Computed values

## Ti3TaC3 [Cmcm]
HSEsol results
conventional cell volume (28 atoms): 315.1 Å³
volume per atom: 11.25 Å³

## AlNb2C MAX phase
DFT-PBE results
cell volume: 117.1 Å³
number of atoms in the cell: 8

## ordered Sr0.5Ca0.5PdO3 [Amm2]
DFT-r2SCAN results
conventional cell volume: 236.0 Å³
number of atoms in the cell: 20
volume per atom: 11.80 Å³

## Ag2NiF4 [P21/c]
DFT-r2SCAN results
volume of the unit cell (14 atoms): 180.2 Å³
volume per atom: 12.87 Å³